Within r²SCAN, GaN(000-1) contacted by TaS2 is found to have an interface energy per unit area of 0.73 J/m^2. Rh2Sb on α-Ga2O3(0001) was studied in r²SCAN, where its interface energy per unit area equals 1.61 J/m^2.